Computed values

Task: estimate the r²SCAN+rVV10 result for the (0 0 1) surface plane of zirconium diphosphide [Pnma, orthorhombic].
Answer: surface energy 1.62 J/m2

Q: What does r²SCAN+rVV10 give for Bi<sub>2</sub>BaO<sub>4</sub> [C2/m, monoclinic]?
A: The electrons per atom (filled shells, Ba 5p) is 5.9, the band centre from the valence band top (filled shells, Ba 5p) is -10.24 eV, the electrons per atom (filled shells, Bi 6s) is 1.6, the band centre from the valence band top (filled shells, Bi 6s) is -8.09 eV, the electrons per atom (filled shells, Bi 6p) is 1.6 and the band centre from the valence band top (filled shells, Bi 6p) is -2.82 eV.